{"formula": "Rh3Cu2Ag2", "sg": "Cmcm", "xc": "DFT-PBEsol", "cell volume [Å³]": 389.3, "number of atoms in the cell": 28, "volume per atom [Å³]": 13.90}
{"formula": "Ge4STe3", "sg": "#6", "xc": "rev-vdW-DF2", "volume of the unit cell (8 atoms) [Å³]": 210.8, "volume per atom [Å³]": 26.35}
{"formula": "Hf3Ti2N5", "sg": "#71", "xc": "DFT-PBEsol", "conventional cell volume (20 atoms) [Å³]": 211.9}
{"formula": "GaAlS3", "sg": "#62", "xc": "DFT-HSE06", "unit cell volume [Å³]": 419.6, "number of formula units Z": 4}
{"formula": "hexagonal close-packed zinc", "xc": "MACE-MPA-0 (machine-learned potential)", "cell volume (2 atoms) [Å³]": 30.37}
{"formula": "Ca3TaN3", "sg": "#63", "xc": "DFT-HSE06", "conventional cell volume [Å³]": 479.0, "number of formula units Z": 4}
{"formula": "TiTaNbRu9", "sg": "#99", "xc": "DFT-r2SCAN", "conventional cell volume [Å³]": 172.7, "number of formula units Z": 1}
{"formula": "K2TeS2", "sg": "Cmc21", "xc": "DFT-HSE06", "cell volume (Z = 4) [Å³]": 604.5, "volume per atom [Å³]": 30.22}
{"formula": "YPt2SnP", "sg": "P4/nmm", "xc": "DFT-r2SCAN", "cell volume [Å³]": 195.4, "number of formula units Z": 2}
{"formula": "tin arsenide", "sg": "#194", "xc": "r²SCAN+rVV10", "cell volume (Z = 4) [Å³]": 234.4, "volume per atom [Å³]": 29.30}
{"formula": "GePb6C6Sn", "sg": "#160", "xc": "SevenNet-0 (machine-learned potential)", "volume of the unit cell (hexagonal axes, 42 atoms) [Å³]": 848.2}
{"formula": "chromium selenide bromide", "sg": "#156", "xc": "DFT-PBE", "volume of the unit cell (3 atoms) [Å³]": 81.45}
{"formula": "Mg3ZnO4", "sg": "#187", "xc": "DFT-PBEsol", "cell volume [Å³]": 88.97, "number of formula units Z": 1}
{"formula": "Si4GeSn3", "sg": "#3", "xc": "DFT-HSE06", "unit cell volume [Å³]": 203.6, "number of formula units Z": 1, "volume per atom [Å³]": 25.45}
{"formula": "Ag5Al6", "sg": "#71", "xc": "DFT-r2SCAN", "cell volume (22 atoms) [Å³]": 374.5, "volume per atom [Å³]": 17.02}
{"formula": "Ti3Zn6Si2Ge", "sg": "C2/m", "xc": "r²SCAN+D3(BJ)-ATM", "volume of the unit cell (Z = 2) [Å³]": 337.4}
{"formula": "β-silver aluminate", "xc": "MACE-MPA-0 (machine-learned potential)", "unit cell volume [Å³]": 212.3, "number of atoms in the cell": 16}
{"formula": "Ga3O4Cl", "sg": "#123", "xc": "MACE-MPA-0 (machine-learned potential)", "unit cell volume (Z = 1) [Å³]": 97.52}
{"formula": "InGaBAs3", "sg": "#8", "xc": "DFT-PBEsol", "conventional cell volume [Å³]": 249.0, "number of formula units Z": 2, "volume per atom [Å³]": 20.75}
{"formula": "FeCo4ZnGa2", "sg": "P4/mmm", "xc": "SevenNet-l3i5 (machine-learned potential)", "unit cell volume [Å³]": 94.95, "number of atoms in the cell": 8}
{"formula": "La2CuAu3Sn4", "sg": "#115", "xc": "DFT-PBEsol", "cell volume V (10 atoms) [Å³]": 232.0}
{"formula": "NaY2CuS4", "sg": "Cmcm", "xc": "r²SCAN+D3(BJ)-ATM", "volume of the conventional unit cell (Z = 4) [Å³]": 680.5}
{"formula": "CaAs2P", "sg": "#2", "xc": "r²SCAN+rVV10", "cell volume V (8 atoms) [Å³]": 176.2, "volume per atom [Å³]": 22.02}
{"formula": "BaSr2Sc4O9", "sg": "#166", "xc": "DFT-PBEsol", "conventional cell volume (hexagonal axes, 48 atoms) [Å³]": 661.5, "volume per atom [Å³]": 13.78}